formula & symmetry & theory & total spin moment per formula unit [μB] \\
\hline
Ni$_{9}$Se$_{8}$ (nickel selenide) & Fm$\bar{3}$m, cubic & r²SCAN & 3.99 \\
HfTaN$_{2}$ (hafnium tantalum nitride) & R$\bar{3}$m, rhombohedral & r²SCAN & 0.00 \\